Task: estimate the HSE06+SOC result for p-type transport in Ag$_2$AlBSe$_4$ (I-4).
Answer: thermopower at 900 K for a doping level of 1e+18 cm⁻³ 777 uV/K, thermopower at 900 K for a doping level of 1e+19 cm⁻³ 578 uV/K, thermopower at 900 K for a doping level of 1e+20 cm⁻³ 381 uV/K and thermopower at 900 K for a doping level of 1e+21 cm⁻³ 187 uV/K

Q: What does HSE06+SOC give for conduction-band electrons in PbBi$_6$O$_4$(PO$_4$)$_4$ (P-1)?
A: The thermopower at 900 K for a doping level of 1e+18 cm⁻³ is -710 uV/K, the thermopower at 900 K for a doping level of 1e+19 cm⁻³ is -512 uV/K, the thermopower at 900 K for a doping level of 1e+20 cm⁻³ is -314 uV/K and the thermopower at 900 K for a doping level of 1e+21 cm⁻³ is -118 uV/K.

Q: What does HSE06+SOC give for conduction-band electrons in AgCuZnSnSe$_4$ (I-4)?
A: The thermopower at 900 K for a doping level of 1e+18 cm⁻³ is -358 uV/K, the thermopower at 900 K for a doping level of 1e+19 cm⁻³ is -200 uV/K and the thermopower at 900 K for a doping level of 1e+20 cm⁻³ is -118 uV/K.

Q: What does HSE06+SOC give for hole carriers in rhombohedral KZn₂(BO₃)Cl₂ (R32)?
A: The thermopower at 900 K for a doping level of 1e+18 cm⁻³ is 766 uV/K, the thermopower at 900 K for a doping level of 1e+19 cm⁻³ is 568 uV/K, the thermopower at 900 K for a doping level of 1e+20 cm⁻³ is 369 uV/K and the thermopower at 900 K for a doping level of 1e+21 cm⁻³ is 171 uV/K.

Q: What does HSE06+SOC give for conduction-band electrons in Cu$_2$ZnSnSe$_3$S (Cm)?
A: The thermopower at 900 K for a doping level of 1e+18 cm⁻³ is -352 uV/K, the thermopower at 900 K for a doping level of 1e+19 cm⁻³ is -220 uV/K and the thermopower at 900 K for a doping level of 1e+20 cm⁻³ is -128 uV/K.

Q: What does HSE06+SOC give for holes in Ca3ZnO4 (Cmmm)?
A: The thermopower at 900 K for a doping level of 1e+18 cm⁻³ is 885 uV/K, the thermopower at 900 K for a doping level of 1e+19 cm⁻³ is 687 uV/K, the thermopower at 900 K for a doping level of 1e+20 cm⁻³ is 489 uV/K and the thermopower at 900 K for a doping level of 1e+21 cm⁻³ is 294 uV/K.

Q: What does HSE06+SOC give for p-type transport in BiZnInS$_4$ (Imma)?
A: The thermopower at 900 K for a doping level of 1e+18 cm⁻³ is 744 uV/K, the thermopower at 900 K for a doping level of 1e+19 cm⁻³ is 563 uV/K, the thermopower at 900 K for a doping level of 1e+20 cm⁻³ is 365 uV/K and the thermopower at 900 K for a doping level of 1e+21 cm⁻³ is 170 uV/K.

Task: estimate the r2SCAN+SOC result for conduction-band electrons in CaBi$_2$O$_4$ (C2/c).
Answer: thermopower at 900 K for a doping level of 1e+18 cm⁻³ -698 uV/K, thermopower at 900 K for a doping level of 1e+19 cm⁻³ -499 uV/K, thermopower at 900 K for a doping level of 1e+20 cm⁻³ -302 uV/K and thermopower at 900 K for a doping level of 1e+21 cm⁻³ -105 uV/K

Q: What does r2SCAN+SOC give for conduction-band electrons in trigonal K$_3$ErV$_2$O$_8$?
A: The thermopower at 900 K for a doping level of 1e+18 cm⁻³ is -770 uV/K, the thermopower at 900 K for a doping level of 1e+19 cm⁻³ is -572 uV/K, the thermopower at 900 K for a doping level of 1e+20 cm⁻³ is -375 uV/K and the thermopower at 900 K for a doping level of 1e+21 cm⁻³ is -186 uV/K.

Task: estimate the HSE06+SOC result for p-type transport in ordered ZnTe$_{0.5}$Se$_{0.5}$ (P3m1).
Answer: thermopower at 900 K for a doping level of 1e+18 cm⁻³ 556 uV/K, thermopower at 900 K for a doping level of 1e+19 cm⁻³ 360 uV/K, thermopower at 900 K for a doping level of 1e+20 cm⁻³ 182 uV/K and thermopower at 900 K for a doping level of 1e+21 cm⁻³ 69 uV/K

Q: What does r2SCAN+SOC give for conduction-band electrons in ZnIr$_2$Se$_4$ (Fd-3m) (remark: The undoped crystal's own electrons and holes change the coefficient by 10 μV/K or more up to 10¹⁹ per cm³ at 900 K, and the second set's often at heavier doping and lower temperature too. Those values hang on the gap, and on giving electrons and holes the same relaxation time. r2SCAN usually makes a gap too narrow. HSE06 gives these bands a gap of 1.59 eV)?
A: The thermopower at 900 K for a doping level of 1e+18 cm⁻³ is -436 uV/K, the thermopower at 900 K for a doping level of 1e+19 cm⁻³ is -472 uV/K, the thermopower at 900 K for a doping level of 1e+20 cm⁻³ is -294 uV/K and the thermopower at 900 K for a doping level of 1e+21 cm⁻³ is -142 uV/K.

Task: estimate the r2SCAN+SOC result for holes in BiAlTeO6 (P312).
Answer: thermopower at 900 K for a doping level of 1e+18 cm⁻³ 683 uV/K, thermopower at 900 K for a doping level of 1e+19 cm⁻³ 485 uV/K, thermopower at 900 K for a doping level of 1e+20 cm⁻³ 295 uV/K and thermopower at 900 K for a doping level of 1e+21 cm⁻³ 145 uV/K

Q: What does HSE06+SOC give for electrons in Cu2ZnSiS4 (Pmn21)?
A: The thermopower at 900 K for a doping level of 1e+18 cm⁻³ is -533 uV/K, the thermopower at 900 K for a doping level of 1e+19 cm⁻³ is -342 uV/K, the thermopower at 900 K for a doping level of 1e+20 cm⁻³ is -198 uV/K and the thermopower at 900 K for a doping level of 1e+21 cm⁻³ is -111 uV/K.

Task: estimate the r2SCAN+SOC result for p-type transport in zinc metavanadate (ZnV$_2$O$_6$) (P-1).
Answer: thermopower at 900 K for a doping level of 1e+18 cm⁻³ 815 uV/K, thermopower at 900 K for a doping level of 1e+19 cm⁻³ 616 uV/K, thermopower at 900 K for a doping level of 1e+20 cm⁻³ 418 uV/K and thermopower at 900 K for a doping level of 1e+21 cm⁻³ 219 uV/K

Q: What does r2SCAN+SOC give for conduction-band electrons in wurtzite cadmium oxide (P6$_3$mc) (remark: The undoped crystal's own electrons and holes change the coefficient by 10 μV/K or more up to 10¹⁸ per cm³ at 600 K and up to 10¹⁹ at 900 K, and the second set's often at heavier doping and lower temperature too. Those values hang on the gap, and on giving electrons and holes the same relaxation time. r2SCAN usually makes a gap too narrow. HSE06 gives these bands a gap of 1.10 eV)?
A: The thermopower at 900 K for a doping level of 1e+18 cm⁻³ is -109 uV/K, the thermopower at 900 K for a doping level of 1e+19 cm⁻³ is -117 uV/K and the thermopower at 900 K for a doping level of 1e+20 cm⁻³ is -73 uV/K.

Q: What does HSE06+SOC give for p-type transport in CrB-type niobium monoboride?
A: The thermopower at 900 K for a doping level of 1e+18 cm⁻³ is -29 uV/K, the thermopower at 900 K for a doping level of 1e+19 cm⁻³ is -29 uV/K, the thermopower at 900 K for a doping level of 1e+20 cm⁻³ is -29 uV/K and the thermopower at 900 K for a doping level of 1e+21 cm⁻³ is -31 uV/K.

Q: What does r2SCAN+SOC give for p-type transport in Bi$_4$V$_2$O$_{11}$ (Cm)?
A: The thermopower at 900 K for a doping level of 1e+18 cm⁻³ is 734 uV/K, the thermopower at 900 K for a doping level of 1e+19 cm⁻³ is 536 uV/K, the thermopower at 900 K for a doping level of 1e+20 cm⁻³ is 338 uV/K and the thermopower at 900 K for a doping level of 1e+21 cm⁻³ is 145 uV/K.

Q: What does HSE06+SOC give for p-type transport in Bi$_{10}$Mo$_3$O$_{24}$ (C2) (remark: The holes are so heavy that they may hop rather than move in bands, which the calculation assumes)?
A: The thermopower at 900 K for a doping level of 1e+18 cm⁻³ is 819 uV/K, the thermopower at 900 K for a doping level of 1e+19 cm⁻³ is 620 uV/K, the thermopower at 900 K for a doping level of 1e+20 cm⁻³ is 422 uV/K and the thermopower at 900 K for a doping level of 1e+21 cm⁻³ is 223 uV/K.

Q: What does HSE06+SOC give for holes in AgAuF6 (R-3)?
A: The thermopower at 900 K for a doping level of 1e+18 cm⁻³ is 779 uV/K, the thermopower at 900 K for a doping level of 1e+19 cm⁻³ is 614 uV/K, the thermopower at 900 K for a doping level of 1e+20 cm⁻³ is 416 uV/K and the thermopower at 900 K for a doping level of 1e+21 cm⁻³ is 218 uV/K.

Task: estimate the r2SCAN+SOC result for electrons in Li3AsO4 (Pmn21).
Answer: thermopower at 900 K for a doping level of 1e+18 cm⁻³ -570 uV/K, thermopower at 900 K for a doping level of 1e+19 cm⁻³ -373 uV/K and thermopower at 900 K for a doping level of 1e+20 cm⁻³ -186 uV/K

Task: estimate the r2SCAN+SOC result for p-type transport in cubic LiRhO$_2$ (remark: The undoped crystal's own electrons and holes change the coefficient by 10 μV/K or more up to 10¹⁸ per cm³ at 900 K, and the second set's often at heavier doping and lower temperature too. Those values hang on the gap, and on giving electrons and holes the same relaxation time. r2SCAN usually makes a gap too narrow. HSE06 gives these bands a gap of 3.38 eV; The holes are so heavy that they may hop rather than move in bands, which the calculation assumes).
Answer: thermopower at 900 K for a doping level of 1e+18 cm⁻³ 929 uV/K, thermopower at 900 K for a doping level of 1e+19 cm⁻³ 750 uV/K, thermopower at 900 K for a doping level of 1e+20 cm⁻³ 552 uV/K and thermopower at 900 K for a doping level of 1e+21 cm⁻³ 354 uV/K

Task: estimate the r2SCAN+SOC result for p-type transport in Ag$_2$MgSiS$_4$ (I-4).
Answer: thermopower at 900 K for a doping level of 1e+18 cm⁻³ 790 uV/K, thermopower at 900 K for a doping level of 1e+19 cm⁻³ 592 uV/K, thermopower at 900 K for a doping level of 1e+20 cm⁻³ 394 uV/K and thermopower at 900 K for a doping level of 1e+21 cm⁻³ 199 uV/K

Q: What does r2SCAN+SOC give for conduction-band electrons in orthorhombic lanthanum scandate (Pnma)?
A: The thermopower at 900 K for a doping level of 1e+18 cm⁻³ is -724 uV/K, the thermopower at 900 K for a doping level of 1e+19 cm⁻³ is -526 uV/K, the thermopower at 900 K for a doping level of 1e+20 cm⁻³ is -332 uV/K and the thermopower at 900 K for a doping level of 1e+21 cm⁻³ is -164 uV/K.

Task: estimate the HSE06+SOC result for conduction-band electrons in CaYCuS$_3$ (Cmcm).
Answer: thermopower at 900 K for a doping level of 1e+18 cm⁻³ -600 uV/K, thermopower at 900 K for a doping level of 1e+19 cm⁻³ -402 uV/K, thermopower at 900 K for a doping level of 1e+20 cm⁻³ -212 uV/K and thermopower at 900 K for a doping level of 1e+21 cm⁻³ -69 uV/K

Q: What does r2SCAN+SOC give for conduction-band electrons in BaZnPF (P4/nmm) (remark: The undoped crystal's own electrons and holes change the coefficient by 10 μV/K or more up to 10¹⁸ per cm³ at 900 K, and the second set's often at heavier doping and lower temperature too. Those values hang on the gap, and on giving electrons and holes the same relaxation time. r2SCAN usually makes a gap too narrow. HSE06 gives these bands a gap of 1.19 eV)?
A: The thermopower at 900 K for a doping level of 1e+18 cm⁻³ is -284 uV/K, the thermopower at 900 K for a doping level of 1e+19 cm⁻³ is -310 uV/K and the thermopower at 900 K for a doping level of 1e+20 cm⁻³ is -130 uV/K.

Q: What does r2SCAN+SOC give for conduction-band electrons in LiInSiO$_4$ (Pnma)?
A: The thermopower at 900 K for a doping level of 1e+18 cm⁻³ is -526 uV/K, the thermopower at 900 K for a doping level of 1e+19 cm⁻³ is -329 uV/K and the thermopower at 900 K for a doping level of 1e+20 cm⁻³ is -150 uV/K.

Task: estimate the HSE06+SOC result for conduction-band electrons in ZnIr$_2$S$_4$ (Fd-3m).
Answer: thermopower at 900 K for a doping level of 1e+18 cm⁻³ -743 uV/K, thermopower at 900 K for a doping level of 1e+19 cm⁻³ -545 uV/K, thermopower at 900 K for a doping level of 1e+20 cm⁻³ -349 uV/K and thermopower at 900 K for a doping level of 1e+21 cm⁻³ -171 uV/K

Task: estimate the HSE06+SOC result for holes in CuAu2InO6 (C2/c).
Answer: thermopower at 900 K for a doping level of 1e+18 cm⁻³ 816 uV/K, thermopower at 900 K for a doping level of 1e+19 cm⁻³ 619 uV/K, thermopower at 900 K for a doping level of 1e+20 cm⁻³ 420 uV/K and thermopower at 900 K for a doping level of 1e+21 cm⁻³ 221 uV/K

Q: What does HSE06+SOC give for p-type transport in Cu$_2$CdGeTe$_3$S (Cm)?
A: The thermopower at 900 K for a doping level of 1e+18 cm⁻³ is 263 uV/K, the thermopower at 900 K for a doping level of 1e+19 cm⁻³ is 402 uV/K, the thermopower at 900 K for a doping level of 1e+20 cm⁻³ is 233 uV/K and the thermopower at 900 K for a doping level of 1e+21 cm⁻³ is 111 uV/K.

Task: estimate the r2SCAN+SOC result for p-type transport in ScCuSi (Pnma) (remark: The undoped crystal's own electrons and holes change the coefficient by 10 μV/K or more up to 10²¹ per cm³ at 300 K, up to 10²¹ at 600 K and up to 10²¹ at 900 K, and the second set's often at heavier doping and lower temperature too. Those values hang on the overlap, and on giving electrons and holes the same relaxation time. r2SCAN can close a real gap. HSE06 gives these bands no gap).
Answer: thermopower at 900 K for a doping level of 1e+18 cm⁻³ 5 uV/K, thermopower at 900 K for a doping level of 1e+19 cm⁻³ 5 uV/K, thermopower at 900 K for a doping level of 1e+20 cm⁻³ 6 uV/K and thermopower at 900 K for a doping level of 1e+21 cm⁻³ 17 uV/K

Task: estimate the r2SCAN+SOC result for conduction-band electrons in ordered Hg$_{0.25}$Cd$_{0.75}$Se (P-43m) (remark: The undoped crystal's own electrons and holes change the coefficient by 10 μV/K or more up to 10¹⁸ per cm³ at 900 K, and the second set's often at heavier doping and lower temperature too. Those values hang on the gap, and on giving electrons and holes the same relaxation time. r2SCAN usually makes a gap too narrow. HSE06 gives these bands a gap of 0.94 eV).
Answer: thermopower at 900 K for a doping level of 1e+18 cm⁻³ -241 uV/K and thermopower at 900 K for a doping level of 1e+19 cm⁻³ -142 uV/K

Task: estimate the r2SCAN+SOC result for p-type transport in zinc-blende ZnPo (remark: The undoped crystal's own electrons and holes change the coefficient by 10 μV/K or more up to 10¹⁹ per cm³ at 300 K, up to 10¹⁹ at 600 K and up to 10²⁰ at 900 K, and the second set's often at heavier doping and lower temperature too. Those values, of which some even have their sign reversed, hang on the gap, and on giving electrons and holes the same relaxation time. r2SCAN can close a real gap. HSE06 gives these bands no gap).
Answer: thermopower at 900 K for a doping level of 1e+18 cm⁻³ -49 uV/K, thermopower at 900 K for a doping level of 1e+19 cm⁻³ 15 uV/K and thermopower at 900 K for a doping level of 1e+20 cm⁻³ 161 uV/K